Crystal, Symmetry, Method, Result
Ac₂CoMnO₆, Fm-3m, r2SCAN+U shifted to the HSE06 gap, direct absorption coefficient at 589 nm 0.00 per μm; ideal solar cell efficiency for a 0.5 μm thick absorber with direct absorption only 3.1 %
Pt, Fm-3m, "r2SCAN, with independent particles", film extinction coefficient at 365 nm 3.29; n_film(365 nm) 1.41
AgBr₂Cl, Cm, r2SCAN+rVV10, formation energy -0.31 eV/atom
C₆H₉NO₃, Pca2₁, hybrid DFT (HSE06), calculated energy band gap 6.20 eV
Fe3Ni2, I4/mmm, DFT (r2SCAN), mass density 8.35 g/cm3; formation energy ΔEcp relative to the most competing phases 16 meV/atom; cohesive energy of the solid 4.73 eV/atom; DOS at EF 0.68 per eV per atom
V₅Re₄, I4/mmm, DFT (r2SCAN), color coordinate L* 78; CIELAB red-green coordinate a* 1; CIELAB b* -2; C*ab 3
FeRh₁₅O₂₄, P1, r2SCAN+U, elastic shear modulus 119 GPa; modulus of elasticity in tension 309 GPa
CaZn₅, Pnma, DFT (r2SCAN), "abs. cross section per particle volume (small sphere in water, 400–700 nm) 12 μm²/μm³; abs. cross section per particle volume (small sphere in water, 700–1350 nm) 4.7 μm²/μm³"
LaCuAu₂, I4/mmm, DFT (r2SCAN), density of states N(E) averaged over approximately EF ± 0.2 eV 0.393 states/eV per atom; average Fermi velocity 6.798 10⁵ m/s
Y₆Zn₅In, Immm, DFT (r2SCAN), formation energy -0.42 eV/atom
Ca₂Ni₄Ga₃Sn, P-4m2, DFT (r2SCAN), density of states at the Fermi energy including spin-orbit interaction 0.54 per eV per atom
KVCl₄, I4₁/amd, r2SCAN+U+rVV10, effective mass of holes in the a–b plane 11 m_0; mh* (∥ c) 12 m_0
tetragonal NbO₂ (100)/orthorhombic GeS (100) junction, -, r2SCAN+rVV10, interfacial work of separation 0.35 J m⁻²; shortest interatomic distance across the interface 2.50 Å; interface dipole barrier -0.08 eV
YInGaSn, Pmmm, DFT (r2SCAN), real part of the dielectric function at 633 nm -14; imaginary part of the dielectric function at 633 nm 29
Ru₂ZrGa, P4/mmm, DFT (r2SCAN), color coordinate L* 76; CIELAB red-green coordinate a* 0.00; CIELAB b* -2; C*ab 3
Ba3Ga2Sn4, C2/m, DFT (r2SCAN), occupation n_5s per Sn atom 1.4; barycentre of the filled part of the Sn 5s band referenced to the Fermi energy -7.43 eV; occupation n_5p per Sn atom 3.1; barycentre of the filled part of the Sn 5p band referenced to the Fermi energy -2.38 eV